DFT results

At the r2SCAN with HSE06 band edges level, a F(O) center in PtP2O6 [Pmna] (8i site at (0.11, 0.26, 0.83), under the growth conditions most favorable for the defect) shows a ΔH_f (E_F = E_VBM + E_g/2) of 1.67 eV. At the r²SCAN level, La2Pd2Sn [Immm] shows a 5d-projected local density of states at the Fermi level per eV per lanthanum atom of 0.37, a 4f-projected local density of states at the Fermi level per eV per lanthanum atom of 0.054, a 4d-projected local density of states at the Fermi level per eV per palladium atom of 0.099, a 5s-projected local density of states at the Fermi level per eV per tin atom of 0.025 and a 5p-projected local density of states at the Fermi level per eV per tin atom of 0.26. According to r²SCAN, ScMnNiSi2 [I-4m2] has a closest Si–Si contact distance of 2.30 angstrom, a d_NN(Mn–Si) of 2.35 angstrom, a d_NN(Ni–Si) of 2.35 angstrom and a d_NN(Sc–Si) of 2.92 angstrom. At the HSE06 level, C7H16N2O [P21212] shows a calculated lowest direct bandgap of 6.33 eV and a bandgap calculated with spin–orbit coupling (SOC) of 6.29 eV. According to r2SCAN with HSE06 band edges, the Si(110)–Zr5Si3 interface, with Y segregated at the interface (remark: this method failed its lab check) has an n-SBH of 0.12 eV and a p-SBH of 1.00 eV. According to r²SCAN, Y3Ni2Ge4 [C2/m] has an ε_2 at 3 eV excluding the intraband (Drude) term of 15 and an ε_2 at 5 eV excluding the intraband (Drude) term of 10. At the r²SCAN level, Y2Cu3ZnAl4 [P-4m2] shows an ε_2 at 0.5 eV excluding the intraband (Drude) term of 52, an ε_2 at 0.75 eV excluding the intraband (Drude) term of 34, an ε_2 at 1 eV excluding the intraband (Drude) term of 30, an ε_2 at 1.25 eV excluding the intraband (Drude) term of 23, an ε_2 at 1.5 eV excluding the intraband (Drude) term of 14 and an ε_2 at 2 eV excluding the intraband (Drude) term of 6.2. According to r2SCAN with HSE06 band edges, a V(O) center in Rb2In2(Te4O10)(TeO3)2 [P-1] (2i site at (0.27, 0.89, 0.15), under the growth conditions most favorable for the defect) (remark: further charges may be stable) has a ΔH_f (E_F = E_VBM + E_g/2) of 1.50 eV. At the r2SCAN+SOC level, FrGaHP3O10 [C2] shows a valence-band spin splitting Δ_v of 14 meV, a linear-in-k valence-band spin-splitting parameter of 0.05 eV Å and a conduction band spin-splitting energy of 0.00 meV. At the r²SCAN level, the 119Sn Mössbauer parameters of TiTcCoSn [F-43m] shows a δ(Sn) relative to CaSnO3 or SnO2 of 1.22 mm/s, a quadrupole splitting (QS) at the Sn site of 0.00 mm/s, an EFG tensor eigenvalue V_zz for Sn of 0.028 ×10²¹ V/m² and a (V_xx − V_yy)/V_zz at the Sn site of 0.00. At the HSE06 level, Si2Ge3C [Imm2] shows a θ_D from elastic constants of 530.0 K. At the r²SCAN level, zinc-blende boron phosphide(110) surface (terminated by BP over BP) shows a surface energy per unit area of 2.10 J m⁻². At the r²SCAN level, Ba2PtZrO6 [Fm-3m] shows an energy above the convex hull of 0.0 meV atom⁻¹, a cohesion energy of 5.94 eV per atom, a D_calc of 7.88 g/cm³ and a ΔE_f with SOC of -2.697 eV per atom. At the r2SCAN+rVV10 with HSE06 band edges level, the orthorhombic Ca2SiO4(100)/orthorhombic Ca2GeO4(100) heterojunction shows a valence band lineup (Ca2SiO4 measured from Ca2GeO4) of 0.152 eV and a conduction band lineup (Ca2SiO4 measured from Ca2GeO4) of 0.630 eV. At the rVV10 level, I2Cl [P1] shows a calculated band gap of 1.21 eV. According to r2SCAN+rVV10, the Sc2Si2O7(111)–Sn(100) interface (remark: this method failed a lab check: a work of adhesion's change between two substrates) has an ideal work of separation of 0.41 J m⁻², a work of adhesion (capped at twice the metal surface energy) of 0.41 J m⁻² and a Young's contact angle of 108 °. According to r²SCAN, TlCu2Se2 [I4/mmm] has an average Bader charge of Tl of 0.59 e, an average Bader charge of Cu of 0.42 e and an average Bader charge of Se of -0.72 e. At the PBEsol level, LiTaN2 [I-42d] shows a lowest optical-branch frequency at the BZ center (negative for an imaginary mode) of 175.0 cm^-1, an average ε_∞ of 6.250, an isotropically averaged refractive index n(λ → ∞) of 2.500 and an extraordinary minus ordinary refractive index of 0.278. At the PBEsol level, TiTa3Si2 [Fmm2] ((001) in-plane biaxial strain of +1%) shows a lowest optical-branch frequency at the BZ center (negative for an imaginary mode) of 110.1 cm^-1. According to r²SCAN, Sr3Os2O10 [C2/m] has an electron effective mass at 2° from the normal to the ab plane of 2.2 mₑ, an effective mass of electrons along the crystallographic b axis of 5.6 mₑ and an electron effective mass in a direction tilted 2 degrees from the a axis of 6.3 mₑ. According to r²SCAN, MgHf2N3 [P-3m1] has a D_calc of 10.35 g/cm³, an energy relative to competing phases of 38 meV atom⁻¹, a cohesion energy of 6.54 eV per atom and a total DOS at the Fermi energy of 0.16 per eV per atom. At the HSE06 level, the (Li(Be) + V(O)) complex in alpha-beryllium oxide (remark: Li_Be–v_O(-3) is lower with its parts further apart) shows a (-/3-) charge transition level above the VBM of 9.06 eV and a (-/3-) charge transition level below the CBM of 0.52 eV. According to r²SCAN, the (10-10) surface of ErPdTl [P-62m] (ending in ErPdTl over Tl) has a workfunction of 3.88 eV. At the r2SCAN+U level, Ag6MgMo10O33 [P1] shows an energy above the convex hull of 50 meV atom⁻¹ and a D_calc of 5.24 g/cm³.